Sc(ClO4)2(OH)·H2O in P21/c; r2SCAN+rVV10; stiffness matrix element C46: 0.1 GPa
GaZrF5 in P2_1/c, #14; r²SCAN; stiffness matrix element C46: -18.7 GPa
Ag3(PO4)2 in P-1, #2; r²SCAN; stiffness matrix element C45: -1.0 GPa; stiffness matrix element C46: 2.3 GPa; stiffness matrix element C56: -6.9 GPa
Sr2PdZn3 in Pmm2, #25; r²SCAN; stiffness matrix element C11: 49.9 GPa; stiffness matrix element C12: 29.1 GPa; stiffness matrix element C13: 29.5 GPa; stiffness matrix element C22: 82.8 GPa; stiffness matrix element C23: 45.0 GPa; stiffness matrix element C33: 80.1 GPa
C6H18Cl2MnN18O4 in P3, #143; r2SCAN+rVV10; stiffness matrix element C11: 26.3 GPa; stiffness matrix element C12: 20.6 GPa; stiffness matrix element C13: 18.1 GPa; stiffness matrix element C33: 36.9 GPa; stiffness matrix element C44: 8.5 GPa; stiffness matrix element C14: 0.3 GPa
Y4GaSbTe2 in P2/m; r2SCAN+rVV10; stiffness matrix element C11: 107 GPa; stiffness matrix element C12: 36.9 GPa; stiffness matrix element C13: 41.4 GPa; stiffness matrix element C22: 99.9 GPa; stiffness matrix element C23: 48.3 GPa; stiffness matrix element C33: 97.6 GPa
La3Au4Si2 in C2/m, #12; r²SCAN; stiffness matrix element C11: 130 GPa; stiffness matrix element C12: 71.9 GPa; stiffness matrix element C13: 65.1 GPa; stiffness matrix element C22: 177 GPa; stiffness matrix element C23: 70.5 GPa; stiffness matrix element C33: 130 GPa
MgRh5Al4 in P4/mmm, #123; r²SCAN; stiffness matrix element C11: 351 GPa; stiffness matrix element C12: 120 GPa; stiffness matrix element C13: 112 GPa; stiffness matrix element C33: 325 GPa; stiffness matrix element C44: 113 GPa; stiffness matrix element C66: 113 GPa